Crystal  Space group  Theory  Result
L12-ordered Au3Cu  -  r2SCAN  unit cell volume 64.59 Å³; number of formula units Z 1; volume per atom 16.15 Å³
PbIn4P4Se  R3m, #160  HSE06  unit cell volume (hexagonal axes) 838.6 Å³; number of formula units Z 3
beta-Y2Si2O7  C2/m, #12  r2SCAN+rVV10  unit cell volume 284.7 Å³; number of formula units Z 2
CdAuP3 (cadmium gold phosphide)  C2/m, #12  PBEsol  unit cell volume (Z = 4) 396.0 Å³